DFT results

Nb1 Si4 Ta5 [#83] was studied in r²SCAN+D3(BJ), where its unit cell volume (10 atoms) equals 154.6 Å³.
Within SevenNet-0 (machine-learned potential), HfZr3N4 [C2/m] is found to have a unit cell volume (16 atoms) of 194.4 Å³ and a volume per atom of 12.15 Å³.
N3 O2 Rb1 Zr4 [#194] was studied in r2SCAN, where its unit cell volume equals 265.4 Å³ and its number of atoms in the cell equals 20.
Ag1 Mg1 Y3 [#63] was studied in r2SCAN, where its unit cell volume equals 546.4 Å³ and its number of formula units Z equals 4.
LiB15 [Imma] was studied in r2SCAN, where its unit cell volume (64 atoms) equals 496.6 Å³ and its volume per atom equals 7.760 Å³.
K1 O1 Tl1 [#12] was studied in r²SCAN+rVV10, where its unit cell volume (12 atoms) equals 272.4 Å³ and its volume per atom equals 22.70 Å³.
As2 Na3 Sc1 Se6 [#12] was studied in r2SCAN, where its unit cell volume equals 553.2 Å³ and its number of formula units Z equals 2.
Mo1 S1 Se1 [#160] was studied in optB88-vdW, where its unit cell volume (hexagonal axes, Z = 6) equals 359.4 Å³.
TiWGe2 [Pmm2] was studied in r2SCAN, where its unit cell volume equals 62.49 Å³ and its number of atoms in the cell equals 4.
Al1 C2 Nb3 [#194] was studied in PBEsol, where its unit cell volume (12 atoms) equals 158.4 Å³.
CsCl-type InLa [#221] was studied in r2SCAN (remark: doubtful), where its unit cell volume equals 61.92 Å³ and its number of formula units Z equals 1.
Within optB88-vdW, CaSn [Cmcm] is found to have a unit cell volume of 247.6 Å³ and a number of atoms in the cell of 8.
Within PBEsol, half-Heusler YNiSb is found to have a unit cell volume of 246.6 Å³ and a number of formula units Z of 4.
Ta1 Ti1 [#65] was studied in PET-OMAD-S (machine-learned potential), where its unit cell volume equals 67.94 Å³ and its number of formula units Z equals 2.
In2 S1 Se1 [#156] was studied in MACE-MPA-0+D3(BJ) (machine-learned potential), where its unit cell volume equals 229.4 Å³, its number of formula units Z equals 2 and its volume per atom equals 28.68 Å³.
Within r²SCAN+D3(BJ)-ATM, Bi1 La3 O3 [#12] is found to have a unit cell volume of 625.3 Å³ and a number of formula units Z of 4.
Within PBEsol, L12 TiCo3 [#221] is found to have a unit cell volume (Z = 1) of 44.65 Å³ and a volume per atom of 11.16 Å³.
Within PET-OMat-S (machine-learned potential), CrB-type VB is found to have a unit cell volume (Z = 4) of 72.91 Å³.
B3 Re1 U1 [#194] was studied in r2SCAN, where its unit cell volume equals 113.3 Å³ and its number of atoms in the cell equals 10.
Within MACE-MPA-0 (machine-learned potential), TiNb6Ge [Amm2] is found to have a unit cell volume (Z = 2) of 280.6 Å³.
Within vdW-DF2, Hf2 Ni1 Si3 [#69] is found to have a unit cell volume of 788.5 Å³, a number of formula units Z of 8 and a volume per atom of 16.43 Å³.
Within PBEsol, Ba2HgBiSb [P21/m] is found to have a unit cell volume (10 atoms) of 373.2 Å³ and a volume per atom of 37.32 Å³.
Within optPBE-vdW, Pt4Rh [I4/m] is found to have a unit cell volume of 155.4 Å³ and a number of formula units Z of 2.
Within r2SCAN, Ca8 In2 Sn1 [#12] is found to have a unit cell volume (Z = 2) of 732.8 Å³.
Within PBEsol, Hg3 Mg4 S6 Se1 [#160] is found to have a unit cell volume (hexagonal axes) of 1020 Å³, a number of formula units Z of 3 and a volume per atom of 24.28 Å³.
Ca1 Mg1 N2 Zn1 [#156] was studied in r2SCAN, where its unit cell volume equals 63.00 Å³, its number of formula units Z equals 1 and its volume per atom equals 12.60 Å³.
Cd1 Lu2 S4 [#227] was studied in PBEsol, where its unit cell volume equals 1314 Å³ and its number of atoms in the cell equals 56.
CuBeAlSi2S7 [P31] was studied in r2SCAN, where its unit cell volume equals 772.9 Å³ and its number of formula units Z equals 3.
Within SevenNet-0 (machine-learned potential), Co3 Ni1 [#59] is found to have a unit cell volume of 86.43 Å³, a number of formula units Z of 2 and a volume per atom of 10.80 Å³.
Within r²SCAN+D4, Cl8 H6 Si5 [#8] is found to have a unit cell volume (38 atoms) of 888.8 Å³.
ErPt2 Laves phase was studied in PBE, where its unit cell volume (Z = 8) equals 449.0 Å³ and its volume per atom equals 18.71 Å³.
Within PET-MAD-S 1.6 (machine-learned potential), Co1 Sc6 Te2 [#189] is found to have a unit cell volume (Z = 1) of 194.2 Å³.